First-principles data

HfPd3(0001) surface in R-3m, 4.6 Å film by LDA -> E_vac − EF 5.12 eV
NiPd2Pt6 in C2/m by r²SCAN -> N(EF) with SOC 1.23 per eV per atom
rocksalt calcium polonide, hole-type charge carriers by HSE06 + spin-orbit coupling -> maximum power factor divided by relaxation time at 300 K 3.9 ×10¹⁰ W/(m K² s), maximum power factor divided by relaxation time at 600 K 11 ×10¹⁰ W/(m K² s), maximum power factor divided by relaxation time at 900 K 19 ×10¹⁰ W/(m K² s)
C10H11Cl4CuN3 in P-1 by r²SCAN+rVV10 shifted to the HSE06 gap -> static index of refraction (electronic only) 1.81, high-frequency relative permittivity 3.27, refractive index at 589 nm 1.87, long-wavelength refractive-index anisotropy 0.359, Δn(589 nm) 0.421, direct absorption onset at α = 1 μm⁻¹ 2.75 eV
C10H9F2N3O in P-1 by r²SCAN+rVV10 -> E_form -0.29 eV/atom
alpha-AuO2F6, at 3 GPa by rVV10 -> min. optical phonon freq. at Γ (imag. as negative) 122.1 cm⁻¹
ordered Hf0.875Zr0.125O2 in P1 by r²SCAN -> hole Fröhlich polaron binding energy 256 meV, electron polaron binding energy (Fröhlich model) 279 meV
Cs2CdGeTe4 in I-42m, (211) surface by r²SCAN+rVV10 -> surface formation energy 0.32 J/m²
MnCrN2 in I-42d by r²SCAN -> unsigned quadrupole coupling constant (QCC) of Cr 5.49 MHz, Cr NQR frequency ν_NQR (highest line) 2.75 MHz, Vzz(N) 0.34 ×10²¹ V/m², N quadrupolar asymmetry parameter ηQ 0.16, unsigned quadrupole coupling constant (QCC) of N 0.169 MHz, N NQR frequency ν_NQR (highest line) 0.134 MHz
GdSi deposited on AlGaAs2(001) by r²SCAN -> areal energy density of the interface -0.17 J/m²
AgAu in R-3m by r²SCAN -> B0 129 GPa
Au3ZnGa2 in P4/mmm by MACE-MPA-0 (machine-learned potential) -> min. optical phonon freq. at Γ (imag. as negative) 19.92 cm⁻¹